PdSe2 on WSeTe by r²SCAN+rVV10 → binding energy per unit area 16.4 meV Å⁻², interlayer distance 3.51 Å, interface dipole 0.176 eV
1L-HfSe3/1L-ZrS2 by r²SCAN+rVV10 → binding energy per unit area 15.17 meV Å⁻², interlayer distance 3.40 Å, interface dipole -0.136 eV
GaTe on MoSTe by r²SCAN+rVV10 → binding energy per unit area 14.28 meV Å⁻², interlayer distance 3.922 Å, interface dipole 0.034 eV
MgBr2 on HfSe2 by r²SCAN+rVV10 → binding energy per unit area 10.8 meV Å⁻², interlayer distance 3.59 Å, interface dipole -0.0764 eV